Calculations on Cmcm DyCl3(001) on P63mc ZnO(10-10) with r2SCAN+rVV10 yield an interfacial work of separation of 0.447 J/m2, a shortest interatomic distance across the interface of 2.18 Å and an interface dipole of 0.823 eV.
With r2SCAN+rVV10, we obtain for LiBiI4 (P2/m) a volume per atom of 37 Å³ per atom.
Calculations on RhTiF6 (P-1) with r2SCAN+U yield a net magnetization of 0.0 μB/atom.
Calculations on MnZrF6 (R-3) with r2SCAN meta-GGA yield a formation enthalpy of -3.6 eV/atom.
With r2SCAN+rVV10, we obtain for the Cs2O(10-14) (R-3m)/LiH(100) (Fm-3m) interface, lattice match 2 an interfacial work of separation of 0.503 J/m2, a shortest interatomic distance across the interface of 1.89 Å and an interface dipole of -1.91 eV.
Calculations on strontium yttrium oxide (Cmcm) with r2SCAN meta-GGA yield an O rms displacement from equilibrium along a, ⟨u_a²⟩^(1/2), at 298 K of 0.079 Å, an rms vibrational amplitude of O in the b direction at 298 K of 0.079 Å and an rms vibrational amplitude of oxygen in the c direction at 298 K of 0.084 Å.
Calculations on AgAuRb2Se2 (C2/m) with DFT (PBEsol) yield a lowest optical-branch frequency at the BZ center (negative for an imaginary mode) of 19.41 cm⁻¹, an average high-frequency dielectric constant of 4.862 and an isotropically averaged refractive index n(λ → ∞) of 2.205.
With r2SCAN+U+rVV10, we obtain for CuGa2(SeO3)4 (P21/c) a nearest-neighbour Se–O distance of 1.68 Å, a nearest-neighbour Ga–O distance of 1.90 Å and a nearest-neighbour Cu–O distance of 1.92 Å.
Calculations on Ca3O12Ti4U (Pm) with r2SCAN+U yield a nearest-neighbour Ti–O distance of 1.94 Å, a nearest-neighbour Ca–O distance of 2.34 Å and a nearest-neighbour U–O distance of 2.36 Å.
With r2SCAN meta-GGA, we obtain for the FeNi(20-1) surface (C2/m) (terminated by Fe over Ni) a displacement of surface iron atoms away from the middle of the slab of -0.17 Å.
With r2SCAN+rVV10, we obtain for AgBr6LiPb2 (R3) an energy above the hull (EAH) of 35 meV per atom, a crystal binding energy relative to isolated atoms of 3.02 eV/atom, a ρ of 5.58 g/cc and an E_form (SOC) of -0.974 eV/atom.
With r2SCAN meta-GGA, we obtain for AlNaSe2 (I4/mcm) a centroid of the Na-projected phonon DOS of 101 cm⁻¹, a centroid of the Al-projected phonon DOS of 310 cm⁻¹ and a centroid of the Se-projected phonon DOS of 136 cm⁻¹.
With r2SCAN+U, we obtain for K3Co2F7 (C2) a F rms displacement from equilibrium along a, ⟨u_a²⟩^(1/2), at 298 K of 0.122 Å, an rms vibrational amplitude of F in the b direction at 298 K of 0.129 Å and an rms vibrational amplitude of fluorine in the c direction at 298 K of 0.129 Å.
With GW (G0W0 from HSE06), we obtain for AgAuIn2O4 (P-6m2) a theoretical band gap of 1.6 eV.
Calculations on Hf2N4Sc3 (C2/m) with r2SCAN meta-GGA yield a stiffness coefficient c46 of 13.4 GPa.
Calculations on the Te(10-10) (P3121)/Al4CO4(010) (Cmc21) heterointerface with r2SCAN+rVV10 with HSE06 band edges yield a valence band step from the substrate to the film of 2.47 eV and a conduction band step from the substrate to the film of -2.32 eV.